| Formula | Symmetry | System | Method | Result |
|---|---|---|---|---|
| monoclinic Sr$_6$PN$_2$I$_3$ | C2/m, #12 | - | r2SCAN+rVV10 | phosphorus 3p occupation number per atom 5.0; occupied P 3p band center relative to the valence band maximum -0.51 eV; nitrogen 2p occupation number per atom 4.8; occupied N 2p band center relative to the valence band maximum -0.38 eV; iodine 5p occupation number per atom 5.7; occupied I 5p band center relative to the valence band maximum -3.43 eV |
| monoclinic Cs$_2$Rb$_3$SnP$_3$ | P2$_1$/c, #14 | temperature: 300 | Boltzmann equation in r2SCAN+rVV10 | Tr(κ$_L$)/3 at 300 K from DFT (r2SCAN) and the Boltzmann transport equation 0.39 W m-1 K-1; worst-direction phonon thermal conductivity k$_{ph}$ at 300 K (Boltzmann transport, r2SCAN) 0.37 W m-1 K-1; r2SCAN Boltzmann-transport lattice thermal conductivity anisotropy (highest/lowest direction) at 300 K 1.12; average frequency-normalised phonon broadening at 300 K from r2SCAN including dispersion interactions 4.2 %; coherence fraction κ$_C$/(κ$_P$ + κ$_C$) at 300 K in vdW-corrected r2SCAN 37 % |